Computed values

Formula & Symmetry & System & Method & Remark & Result \\
\hline
ScIr3Si7 & R-3c & holes & r2SCAN + SOC & The undoped crystal's own electrons and holes change the coefficient by 10 μV/K or more up to 10²⁰ per cm³ at 300 K, up to 10²⁰ at 600 K and up to 10²⁰ at 900 K, and the second set's often at heavier doping and lower temperature too. Those values, of which some even have their sign reversed, hang on the overlap, and on giving electrons and holes the same relaxation time. HSE06 gives these bands no gap & Seebeck coefficient α for a doping density of 1e+18/cm³ at 300 K -41 μV K⁻¹; Seebeck coefficient α for a doping density of 1e+19/cm³ at 300 K -39 μV K⁻¹; Seebeck coefficient α for a doping density of 1e+20/cm³ at 300 K -7 μV K⁻¹; Seebeck coefficient α for a doping density of 1e+21/cm³ at 300 K 18 μV K⁻¹ \\
Ag$_{6}$SiO$_{8}$S & #141 & conduction electrons & r2SCAN + SOC & The undoped crystal's own electrons and holes change the coefficient by 10 μV/K or more up to 10¹⁹ per cm³ at 300 K, up to 10²⁰ at 600 K and up to 10²⁰ at 900 K, and the second set's often at heavier doping and lower temperature too. Those values hang on the gap, and on giving electrons and holes the same relaxation time. r2SCAN usually makes a gap too narrow. HSE06 gives these bands a gap of 0.90 eV & Seebeck coefficient α for a doping density of 1e+18/cm³ at 300 K -112 μV K⁻¹; Seebeck coefficient α for a doping density of 1e+19/cm³ at 300 K -207 μV K⁻¹; Seebeck coefficient α for a doping density of 1e+20/cm³ at 300 K -89 μV K⁻¹ \\
rock-salt RbF & Fm-3m & holes & r2SCAN + SOC & - & Seebeck coefficient α for a doping density of 1e+18/cm³ at 300 K 912 μV K⁻¹; Seebeck coefficient α for a doping density of 1e+19/cm³ at 300 K 714 μV K⁻¹; Seebeck coefficient α for a doping density of 1e+20/cm³ at 300 K 516 μV K⁻¹; Seebeck coefficient α for a doping density of 1e+21/cm³ at 300 K 321 μV K⁻¹ \\
ScBiCa$_{2}$O$_{6}$ & #14 & conduction electrons & r2SCAN + SOC & - & Seebeck coefficient α for a doping density of 1e+18/cm³ at 300 K -466 μV K⁻¹; Seebeck coefficient α for a doping density of 1e+19/cm³ at 300 K -273 μV K⁻¹; Seebeck coefficient α for a doping density of 1e+20/cm³ at 300 K -123 μV K⁻¹; Seebeck coefficient α for a doping density of 1e+21/cm³ at 300 K -53 μV K⁻¹ \\
Li$_{2}$O$_{2}$ & #189 & p-type transport & HSE06 + SOC & - & Seebeck coefficient α for a doping density of 1e+18/cm³ at 300 K 659 μV K⁻¹; Seebeck coefficient α for a doping density of 1e+19/cm³ at 300 K 462 μV K⁻¹; Seebeck coefficient α for a doping density of 1e+20/cm³ at 300 K 270 μV K⁻¹; Seebeck coefficient α for a doping density of 1e+21/cm³ at 300 K 106 μV K⁻¹ \\
orthorhombic As$_{2}$O$_{5}$ & - & conduction electrons & r2SCAN + SOC & - & Seebeck coefficient α for a doping density of 1e+18/cm³ at 300 K -379 μV K⁻¹; Seebeck coefficient α for a doping density of 1e+19/cm³ at 300 K -191 μV K⁻¹; Seebeck coefficient α for a doping density of 1e+20/cm³ at 300 K -58 μV K⁻¹ \\
α-ZrS$_{2}$O$_{8}$ & - & p-type transport & HSE06 + SOC & The holes are so heavy that they may hop rather than move in bands, which the calculation assumes & Seebeck coefficient α for a doping density of 1e+18/cm³ at 300 K 752 μV K⁻¹; Seebeck coefficient α for a doping density of 1e+19/cm³ at 300 K 553 μV K⁻¹; Seebeck coefficient α for a doping density of 1e+20/cm³ at 300 K 357 μV K⁻¹; Seebeck coefficient α for a doping density of 1e+21/cm³ at 300 K 172 μV K⁻¹ \\
Ba$_{3}$P$_{2}$Se$_{4}$O$_{4}$ & #2 & p-type transport & r2SCAN + SOC & - & Seebeck coefficient α for a doping density of 1e+18/cm³ at 300 K 517 μV K⁻¹; Seebeck coefficient α for a doping density of 1e+19/cm³ at 300 K 319 μV K⁻¹; Seebeck coefficient α for a doping density of 1e+20/cm³ at 300 K 125 μV K⁻¹; Seebeck coefficient α for a doping density of 1e+21/cm³ at 300 K 27 μV K⁻¹ \\